{"formula": "cubic Ba7SrBi4Al4O24", "sg": "P-43m", "case": "wavelength: 580, thickness: 500, diameter: 5, bias: 0, gap: HSE06, bands: semilocal, shift: -0.04", "xc": "HSE06, with r²SCAN's spin-orbit correction and a shift set by hand", "remark": "with an input set by hand", "calculated photodiode band gap [eV]": 1.27}